Computed values

BeSiBiSb (Cc, no. 9) by PBEsol → cell volume V (16 atoms) 406.4 Å³
In2B3As4Sb (Cm) by r2SCAN → unit-cell volume 392.6 Å³, number of formula units Z 2
AgGaS$_2$ (Fdd2, no. 43) by PBEsol (remark: doubtful: it relaxed to a cell whose proportions differ from the given one's by over 8%) → unit-cell volume 669.6 Å³, number of atoms in the cell 32, volume per atom 20.93 Å³
AcNi$_2$As$_2$ (I4/mmm, no. 139) by r2SCAN → conventional cell volume 186.9 Å³, number of atoms in the cell 10